[r2SCAN meta-GGA] Au2GeP2 in C2/m: elastic stiffness constant C11 = 186 GPa, elastic stiffness constant C12 = 61.2 GPa, elastic stiffness constant C13 = 72.7 GPa, elastic stiffness constant C22 = 153 GPa, elastic stiffness constant C23 = 72.6 GPa, elastic stiffness constant C33 = 107 GPa